DFT results

Task: estimate the r2SCAN result for Ca₃Zr₄TaN₈ [R3̄m].
Answer: conventional cell volume (hexagonal axes) 600.5 Å³ and number of formula units Z 3

Task: estimate the r²SCAN+rVV10 result for Fr₂LiAcBr₆ [Fm3̄m].
Answer: volume of the conventional unit cell (Z = 4) 1478 Å³

Q: What does PBE give for Zn₂SSe [P3m1]?
A: The cell volume is 261.9 Å³ and the number of formula units Z is 3.

Q: What does MACE-MPA-0+D3(BJ) (machine-learned potential) give for ordered Mg₀.₂Cd₀.₂Zn₀.₆O [R3m]?
A: The conventional cell volume (hexagonal axes, 30 atoms) is 386.7 Å³.

Task: estimate the GFN1-xTB (tight binding) result for SnSi5C6 [C222].
Answer: cell volume (24 atoms) 277.1 Å³

Q: What does HSE06 give for La3RuZn2 [P4/mmm]?
A: The unit cell volume is 153.2 Å³, the number of formula units Z is 1 and the volume per atom is 25.53 Å³.

Q: What does r2SCAN give for LaYTa₂O₈ [I4̄]?
A: The unit cell volume is 317.7 Å³ and the number of formula units Z is 2.

Task: estimate the PBEsol result for Pb₃Hf₂SnO₉ [P3m1].
Answer: unit cell volume (Z = 1) 209.8 Å³

Q: What does OFR2 give for CsCl-type TiCo?
A: The cell volume (2 atoms) is 26.60 Å³.

Q: What does PBEsol give for SrTa₂Sb₂O₁₁ [Cm]?
A: The volume of the unit cell is 495.9 Å³, the number of formula units Z is 2 and the volume per atom is 15.50 Å³.

Q: What does PBEsol give for OsNi₁₂Ga₃ [P4/mmm]?
A: The conventional cell volume (16 atoms) is 176.8 Å³.

Q: What does r2SCAN give for KZn₂Cd₂As₃ [R3̄m]?
A: The cell volume (hexagonal axes, 24 atoms) is 584.9 Å³.